- CaCN2(01-12) on Bi2Se3(0001): r²SCAN+rVV10 work of separation 0.33 J/m², shortest distance across 3.16 Å, interface dipole -0.03 eV